{"compound": "Ti5AuAl2", "space_group": "I4/mmm", "method": "r2SCAN", "Drude plasma frequency [eV]": 2.79, "v_F,rms [×10⁵ m/s]": 2.77, "resistivity–mean free path product (ρλ) [×10⁻¹⁶ Ω m²]": 18.9, "min. plasma freq. [eV]": 1.28, "Drude plasma energy (maximum over directions) [eV]": 3.30, "ρλ product along the best axis [×10⁻¹⁶ Ω m²]": 13.8}
{"compound": "stannite Cu2ZnSiTe4", "space_group": "I-42m", "method": "r2SCAN+rVV10 and r2SCAN", "electron Fröhlich coupling constant": 0.119, "E_b (electron polaron) [meV]": 3.1, "polaron-renormalized electron effective mass [mₑ]": 0.21, "hole Fröhlich coupling constant": 0.156, "polaron binding energy E_p (holes) [meV]": 4.0, "polaron mass for holes [mₑ]": 0.35}
{"compound": "CeAgBr6", "space_group": "P-1", "method": "r2SCAN+rVV10", "volume [A^3/atom]": 32.6}
{"compound": "TiCoRuAl", "space_group": "F-43m", "method": "r2SCAN", "average on-site harmonic force constant for titanium [N/m]": 214, "average on-site harmonic force constant for cobalt [N/m]": 174, "average on-site harmonic force constant for ruthenium [N/m]": 269, "average on-site harmonic force constant for aluminum [N/m]": 175}
{"compound": "CuNi9O10", "space_group": "P-1", "method": "r2SCAN+U", "highest magnetic moment on any atom [μB]": 1.66, "magnetization [T]": 0.06}
{"compound": "Cs2AgScF6", "space_group": "Fm-3m", "method": "HSE06", "computed energy band gap [eV]": 5.72}
{"compound": "TcFe2P", "space_group": "I-4", "method": "r2SCAN", "total magnetic moment per atom [μB per atom]": 1.10}
{"compound": "face-centered cubic Au(100) on cubic LaS(100)", "method": "r2SCAN+rVV10", "interface separation energy [J/m2]": 2.19, "minimum distance across the interface d_min [angstrom]": 3.22, "junction contact potential [eV]": 3.19}
{"compound": "Pt4AgTiCu4", "space_group": "Pmmm", "system": "-3% (100) biaxial strain", "method": "CHGNet 0.3.0 (machine-learned potential)", "remark": "without LO-TO splitting", "highest optical phonon frequency at Γ [cm^-1]": 214}
{"compound": "CdBe2Se3", "space_group": "Fdd2", "method": "r2SCAN", "energy separation ΔE to the next valence band [eV]": 0.00}
{"compound": "Co2FeF6", "space_group": "P42/mnm", "method": "r2SCAN+U", "E above hull [meV/atom]": 2, "density [g/cm^3]": 4.48}
{"compound": "Ba2Mg2Ga", "space_group": "C2/c", "method": "r2SCAN", "absorption cross section per unit volume of a small sphere in water from 400 to 700 nm [μm²/μm³]": 21, "absorption cross section per unit volume of a small sphere in water from 700 to 1350 nm [μm²/μm³]": 5.6}